HSE06 run on BaKO6V2 (Fm-3m, No. 225) finished: density of states within about 0.2 eV of the Fermi level = 0.180 states/eV per atom, shear modulus (Hill average) = 132.7 GPa, Young's modulus (Hill average) = 327.1 GPa, elastic constant C11 = 352.5 GPa, elastic constant C12 = 129.2 GPa, elastic constant C44 = 149.0 GPa
r2SCAN run on AuSeY2 (Cmcm, No. 63) finished: reflectance (450 nm) = 24 %, reflectance (550 nm) = 46 %, reflectance (633 nm) = 51 %, reflectance (650 nm) = 52 %
r2SCAN run on LaTa(PO4)2(SO4) (Cc) finished: electrons per atom (filled shells, La 5d) = 1.1, band centre from the valence band top (filled shells, La 5d) = -3.77 eV, electrons per atom (filled shells, La 4f) = 0.2, band centre from the valence band top (filled shells, La 4f) = -2.40 eV, electrons per atom (filled shells, Ta 5d) = 2.4, band centre from the valence band top (filled shells, Ta 5d) = -5.08 eV
r²SCAN with HSE06's shift run on amorphous Si44Al33Ca23 oxynitride with 50% N (remark: a learned potential made the glass) finished: theoretical Tauc gap = 4.792 eV, refractive index at 633 nm = 1.855
r2SCAN run on Ga4Pt2Sr3 (C2/m, No. 12) finished: shear modulus = 25.1 GPa, Young's modulus = 65.5 GPa, Poisson ratio = 0.31, density = 7.13 g/cm³, hydrostatic bulk modulus = 54.9 GPa, universal anisotropy index = 0.39
r2SCAN run on CrFeP (Pnma, No. 62) finished: percent change of axes for 1 percent of volume (a) = 0.40, percent change of axes for 1 percent of volume (b) = 0.31, percent change of axes for 1 percent of volume (c) = 0.29
r2SCAN run on Ag5Al2Au5 (C2/m, No. 12) finished: field gradient Vzz (Al) = 0.16 ×10²¹ V/m², field gradient's asymmetry (Al) = 0.74, quadrupole coupling size (Al) = 0.584 MHz, highest NQR line (Al) = 0.161 MHz
HSE12s run on Rh5Cu2 (Immm), -2.4% uniaxial strain along [001] finished: volume = 13.0 Å³/atom
r²SCAN+U run on CoLa3O6 (Cmc21, No. 36), at T = 600 K finished: median free path (heat carriers) = 19 nm, median speed (heat carriers) = 2.5 km/s, median lifetime (heat carriers) = 5.3 ps
r2SCAN run on cubic boron nitride, carbon at the boron position finished: transition level above valence band (+1/-1) = 4.53 eV
r2SCAN run on ZnScRhO4 (Imma), at 600 K finished: median free path (heat carriers) = 57 nm, median speed (heat carriers) = 3.1 km/s, median lifetime (heat carriers) = 15 ps
r2SCAN run on NiP2Si (P-4m2, No. 115), ε_biax = -0.5% in the (001) plane finished: strain normal to the (001) plane = 0.510 %
N12 run on AlOSc2 (P63/mmc, No. 194) finished: formation energy = -1.66 eV/atom
r2SCAN run on Mg3Pd12Ti (P4/mmm, No. 123) finished: volume = 15.1 Å³/atom
r2SCAN run on GaO12Tc3 (R3c, No. 161) finished: volume = 17.6 Å³/atom
r2SCAN run on GeS4Zn2 (I-42m, No. 121) finished: electron Frohlich coupling = 0.706, electron polaron binding = 27 meV, electron polaron mass = 0.36 m_e, hole Frohlich coupling = 1.38, hole polaron binding = 52 meV, mean longitudinal polar phonon = 37 meV